compound	space group	theory	calculated energy gap for one spin direction [eV]
Rb3LiCd2F9	P-3m1	hybrid DFT (HSE06)	6.95
monoclinic Ag2FeTeO6	P2_1/c, monoclinic	hybrid DFT (HSE06)	2.60
cubic YAg3Ti4O12	Im-3, cubic	hybrid DFT (HSE06)	2.75
CsMnUS4	P21/m	hybrid DFT (HSE06)	3.31